Calculated properties

BGaP2 (P-4m2, no. 115) by PBEsol (remark: doubtful: the gap is so narrow that the bands may be inverted) => hole conductivity effective mass (directional harmonic mean) 0.237 m₀
NaSnI3 (sodium tin iodide) (Imm2, no. 44), gap: HSE06 by the Bethe-Salpeter equation (on r2SCAN's bands) => energy offset ΔE of the lowest optically bright exciton from the lowest singlet state 0.000 meV